Calculated properties

When PbCl2-type EuCl2 is calculated with r2SCAN+rVV10, the calculated lowest direct bandgap is 1.23 eV.

When MnCu2Br8 (space group P-1, No. 2) is calculated with r2SCAN+U+rVV10, the calculated lowest direct bandgap is 0.55 eV.